DFT results

r2SCAN gives Ge2SiSr5 (I4/mcm) an elastic stiffness C11 of 64.9 GPa, an elastic stiffness C12 of 14.9 GPa, an elastic stiffness C13 of 22.2 GPa, an elastic stiffness C33 of 49.0 GPa, an elastic stiffness C44 of 23.3 GPa and an elastic stiffness C66 of 31.2 GPa.
r2SCAN predicts that the 151Eu Mössbauer spectrum of EuGe3 (P6_3/mmc) has an isomer shift (IS) at the Eu site relative to EuF3 of -10.2 mm/s, an e²qQ for Eu of 5.50 mm/s, a europium electric field gradient (V_zz) of 4.38 ×10²¹ V/m² and an asymmetry parameter η of the Eu EFG tensor of 0.07.
r2SCAN predicts that AlB2-type calcium disilicide has a volume-specific absorption cross-section σ_abs/V of a small sphere in H₂O (400–700 nm) of 26 μm²/μm³ and a volume-specific absorption cross-section σ_abs/V of a small sphere in H₂O (700–1350 nm) of 4.8 μm²/μm³.
r2SCAN predicts that Sc3TaFe8 (P3m1) has a tantalum electric field gradient (V_zz) of -2.60 ×10²¹ V/m², an asymmetry parameter η of the Ta EFG tensor of 0.00, a magnitude of the Ta quadrupole coupling constant of 199 MHz and a highest zero-field quadrupole resonance frequency of the Ta nuclei of 42.6 MHz.
r2SCAN+rVV10 predicts that CsGaSe2 (C2/m) has a minimum CB to CB+1 separation ΔE_min around the CBM of 0.54 eV, an electron effective mass in the lightest direction of 0.42 mₑ, a largest principal value of the conduction-band effective mass tensor of 1.74 mₑ, a magnitude of the exchange splitting of the conduction band edge of 0.00 eV, an energy of the next band above the CBM at the same k-point, relative to the CBM of 0.69 eV and a smallest energy separation to the next band among states near the valence band maximum of 0.06 eV.
r2SCAN+U gives CaF6MoNa (P-31c) a magnitude of the Ca quadrupole coupling constant of 3.23 MHz, a highest zero-field quadrupole resonance frequency of the Ca nuclei of 0.692 MHz, a molybdenum electric field gradient (V_zz) of 2.76 ×10²¹ V/m², an asymmetry parameter η of the Mo EFG tensor of 0.00, a magnitude of the Mo quadrupole coupling constant of 1.47 MHz and a highest zero-field quadrupole resonance frequency of the Mo nuclei of 0.441 MHz.
r2SCAN+U predicts that Mg2MoO4 (P4122) (at 300 K) has a median mean free path (MFP) of heat-conducting phonons of 96 nm, a median group velocity of heat-carrying phonons of 3.7 km s⁻¹ and a median τ of heat-carrying phonons of 22 ps.
vdW-DF2 gives Li2PbF6 (P-31m) a B_0 of 58 GPa.